Calculated properties

At the PET-OMAD-S (machine-learned potential) level, Hg₄Be₂Se₅Te (P3m1) (remark: without LO-TO splitting) shows a highest optical phonon frequency at Γ of 518 cm-1. According to PET-OMat-S (machine-learned potential), D022 NbPd3 (I4/mmm) (-1.5% biaxial strain in the (110) plane) (remark: without LO-TO splitting) has a highest optical phonon frequency at Γ of 215 cm-1. According to r²SCAN0, Zn3BeTe4 (I-42m) (remark: without LO-TO splitting) has a highest optical phonon frequency at Γ of 439 cm-1. At the PBEsol level, V₂CS (P6₃/mmc) (remark: without LO-TO splitting) shows a highest optical phonon frequency at Γ of 687 cm-1. According to rVV10, C7H10N2O2 (P-1) (at 6 GPa) (remark: doubtful: the cell isn't fully relaxed; without LO-TO splitting) has a highest optical phonon frequency at Γ of 3193 cm-1. According to r²SCAN, MgCu₂O₄ (I4₁/amd) (remark: without LO-TO splitting) has a highest optical phonon frequency at Γ of 708 cm-1. According to r²SCAN, Ga₄Pt₅Mn (P4/mmm) (remark: without LO-TO splitting) has a highest optical phonon frequency at Γ of 243 cm-1. According to PBEsol, ZnNaRbS₂ (C2/c) ([010]–[100] shear strain: +3.6%) (remark: without LO-TO splitting) has a highest optical phonon frequency at Γ of 328 cm-1. According to r²SCAN, Mg₂Ag₂TeO₆ (C2/m) (remark: without LO-TO splitting) has a highest optical phonon frequency at Γ of 685 cm-1. At the r²SCAN level, Ti4PtZn (Cmmm) (on the lattice of Hf4PtZn) (remark: without LO-TO splitting) shows a highest optical phonon frequency at Γ of 215 cm-1. At the PBEsol level, TaTlF₆ (R3̄m) (remark: without LO-TO splitting) shows a highest optical phonon frequency at Γ of 674 cm-1. According to r²SCANh, LiPN2 (I-42d) (remark: without LO-TO splitting) has a highest optical phonon frequency at Γ of 1082 cm-1. At the PET-OMAD-S (machine-learned potential) level, Rb3KCa2Pb2 (Pm) (remark: without LO-TO splitting) shows a highest optical phonon frequency at Γ of 214 cm-1. According to r²SCAN+rVV10, MgCdTe2 (Pmc21) (remark: without LO-TO splitting) has a highest optical phonon frequency at Γ of 259 cm-1. According to PET-OMat-S (machine-learned potential), MoTaSi₃C₅ (P3m1) (remark: without LO-TO splitting) has a highest optical phonon frequency at Γ of 817 cm-1. At the GAM level, Hg₅Se₂Te₃ (R3m) (+1.5% [11̄00] uniaxial strain) (remark: without LO-TO splitting) shows a highest optical phonon frequency at Γ of 141 cm-1. According to HSEsol, HgCsBSe₃ (Cmcm) (remark: without LO-TO splitting) has a highest optical phonon frequency at Γ of 809 cm-1. At the PBEsol level, ZnRhSr₂ (R3m) (remark: without LO-TO splitting) shows a highest optical phonon frequency at Γ of 218 cm-1. At the MACE-MPA-0+D3(BJ) (machine-learned potential) level, AlSBr (Pmn2₁) (remark: without LO-TO splitting) shows a highest optical phonon frequency at Γ of 465 cm-1. At the PET-OMat-S (machine-learned potential) level, TaNb₂TiC₄ (P2/m) (remark: without LO-TO splitting) shows a highest optical phonon frequency at Γ of 690 cm-1. According to PET-OMat-S (machine-learned potential), PrInSe2 (Amm2) (remark: without LO-TO splitting) has a highest optical phonon frequency at Γ of 188 cm-1. At the optPBE-vdW level, Hf₂S (P6₃/mmc) (-1.2% [112̄0] uniaxial strain) (remark: without LO-TO splitting) shows a highest optical phonon frequency at Γ of 306 cm-1. At the r²SCAN level, Nb2S5 (Fdd2) (remark: doubtful: this method may have relaxed the cell to another structure than the given one; without LO-TO splitting) shows a highest optical phonon frequency at Γ of 540 cm-1. At the r²SCAN level, ZnSrOTe (P6₃mc) (remark: without LO-TO splitting) shows a highest optical phonon frequency at Γ of 585 cm-1. According to AM05, AgPdSc₂ (Fm3̄m) (remark: without LO-TO splitting) has a highest optical phonon frequency at Γ of 234 cm-1. At the r²SCAN+rVV10 level, SrSb₂F₁₂ (C2) (remark: has imaginary modes; without LO-TO splitting) shows a highest optical phonon frequency at Γ of 703 cm-1. According to PET-OMAD-S (machine-learned potential), MnCo (Pmma) (at 8 GPa) (remark: without LO-TO splitting) has a highest optical phonon frequency at Γ of 326 cm-1. According to PET-OMat-S (machine-learned potential), LiGe₆ (Cmcm) (remark: without LO-TO splitting) has a highest optical phonon frequency at Γ of 262 cm-1. According to r²SCAN, cubic inverse perovskite Ca₃GeO (under 8 GPa) (remark: without LO-TO splitting) has a highest optical phonon frequency at Γ of 430 cm-1. At the PET-OMat-S (machine-learned potential) level, Mn2Ta2CSi2 (I4/mmm) (remark: without LO-TO splitting) shows a highest optical phonon frequency at Γ of 727 cm-1. According to r²SCAN, VBeLa₃S₇ (P6₃) (remark: without LO-TO splitting) has a highest optical phonon frequency at Γ of 527 cm-1. According to PET-OMAD-S (machine-learned potential), SnAuV₄C₂ (P6̄m2) (remark: without LO-TO splitting) has a highest optical phonon frequency at Γ of 699 cm-1.